| Compound | Space group | Functional | Result |
|---|---|---|---|
| GaAlSb2 | R3m | PET-OMAD-S (machine-learned potential) | unit-cell volume (hexagonal axes) 346.0 Å³; number of atoms in the cell 12 |
| AlB2 | P6/mmm | vdW-DF3-opt2 | unit-cell volume (3 atoms) 25.64 Å³ |
| Al3In3Rh2 | Pmc2_1 | PET-OMat-S (machine-learned potential) | unit-cell volume 300.4 Å³; number of atoms in the cell 16 |
| GaNaP2Rb4 | Ibam | DFT (r2SCAN) | unit-cell volume (32 atoms) 1364 Å³ |
| GeNiPdSi | Pmm2 | MACE-MPA-0 (machine-learned potential) | unit-cell volume (Z = 1) 55.00 Å³; volume per atom 13.75 Å³ |
| AlB6Ta2 | R-3m | DFT-PBEsol | unit-cell volume (hexagonal axes) 238.8 Å³; number of formula units Z 3; volume per atom 8.846 Å³ |
| BInN2 | P-6m2 | rev-vdW-DF2 | unit-cell volume (4 atoms) 60.94 Å³ |
| ZrTiO4 | Pc | DFT-PBE | unit-cell volume 134.4 Å³; number of atoms in the cell 12 |